First-principles data

- tetragonal In2GeS (space group I-42d), temperature: 300: Boltzmann equation in PET-OMAD, on a structure that the potential relaxed and DFT didn't ratio of coherences' conductivity κC to total lattice thermal conductivity at 300 K (Boltzmann equation, machine-learned force field) 2.27 %, fraction of the scattering of heat-carrying phonons arising from four-phonon (4ph) processes at 300 K in a Boltzmann transport calculation with a machine learning interatomic potential (MLIP) 29.4 %, phonon mean free path at 50% cumulative lattice thermal conductivity at 300 K (BTE, machine-learning potential) 86.1 nm, lattice contribution to the a-axis thermal conductivity at 300 K (MLFF + BTE) 5.35 W/m-K, MLIP-based phonon thermal conductivity in the b direction at 300 K from Boltzmann transport theory 5.35 W/m-K, c-axis κ_lat at 300 K from Boltzmann transport with a machine-learned force field 4.60 W/m-K
- orthorhombic AgCuS (space group Pnma), F dopant on a S site: hybrid DFT (HSE06) (+/-) defect level above the top of the valence band 0.62 eV, (+/-) defect level below the bottom of the conduction band 0.60 eV
- tetragonal Y2Ni4ZnP3 (space group P-4m2): DFT (r2SCAN) unscreened free-electron (Drude) plasma energy 4.20 eV, minimum unscreened plasma energy over polarizations 3.61 eV, lowest plasmon frequency 18.01 eV, solar absorptance αs (opaque) 47 %, daylight transmission at 10 nm thickness 36 %, energy width ΔE of the hyperbolic window 0.00 eV
- CaVGe3 (space group P63/mmc), (10-10) surface, 21.3 Å film: DFT-LDA (remark: doubtful: it includes the strain energy of another functional's geometry) surface energy γ 1.2 J m-2